Computed values

MACE-MPA-0+D3(BJ) (machine-learned potential) gives YInGa₄Al₂N₈ in Cm, no. 8 a unit cell volume of 393.4 Å³ and a number of formula units Z of 2.

r2SCAN+rVV10 predicts that GeMoO5 in P-1 has a unit cell volume (70 atoms) of 750.4 Å³.

MS-B86bl gives HfNbN₂ in Pmma, no. 51 a unit cell volume (Z = 2) of 88.55 Å³ and a volume per atom of 11.07 Å³.

PBEsol gives Sr₂ZnAlIn₂ in P1, no. 1 a unit cell volume of 156.0 Å³, a number of atoms in the cell of 6 and a volume per atom of 26.01 Å³.

r2SCANh gives Zn15PtSn8O32 in C2/m a cell volume (Z = 2) of 1300 Å³ and a volume per atom of 11.61 Å³.

r2SCAN gives NiPd2Sn4 in R-3m a cell volume (hexagonal axes) of 424.6 Å³ and a number of formula units Z of 3.

PBEsol gives Tl₃TaSe₄ in I4̄3m, no. 217 a unit cell volume (Z = 2) of 476.0 Å³.

PBE predicts that Au₂GaAl₃ in Pmmm, no. 47 has a unit cell volume of 116.3 Å³, a number of formula units Z of 1 and a volume per atom of 19.38 Å³.

PET-OMAD-S (machine-learned potential) gives SiSn in Pm, no. 6 a volume of the conventional unit cell of 213.7 Å³ and a number of formula units Z of 4.

PET-OMAD-S (machine-learned potential) gives Ta5Cr2 in R-3m a unit cell volume (hexagonal axes) of 331.8 Å³ and a number of formula units Z of 3.

WC gives NiMgAs in F4̄3m, no. 216 a cell volume of 188.5 Å³ and a number of formula units Z of 4.

r2SCAN predicts that LiNiAl₂ in Fm3̄m, no. 225 has a cell volume V (Z = 4) of 198.9 Å³.

PBEsol predicts that TaIr in Pmma, no. 51 has a volume of the unit cell of 187.4 Å³ and a number of formula units Z of 6.

r2SCAN gives Ba₂MnAlN₃ in P1̄, no. 2 a unit cell volume (14 atoms) of 250.2 Å³.

r2SCAN gives HfAuCu₄ in F4̄3m, no. 216 a unit cell volume (Z = 4) of 326.9 Å³.

revTPSS predicts that AuCu₅P in P4/mmm, no. 123 has a unit cell volume (Z = 1) of 90.63 Å³.